First-principles data

Calculations on TeS$_{2}$ (space group R$\bar{3}$m, rhombohedral) with diffusion Monte Carlo on cohesion (with LDA's fixed nodes, against r2SCAN+rVV10) yield a correction by diffusion Monte Carlo to the cohesive energy of -0.32 eV per atom.
With diffusion Monte Carlo on cohesion (with LDA's fixed nodes, against r2SCAN), we obtain for Ca$_{3}$BN$_{3}$ (space group P4/mmm, tetragonal) a correction by diffusion Monte Carlo to the cohesive energy of -0.17 eV per atom.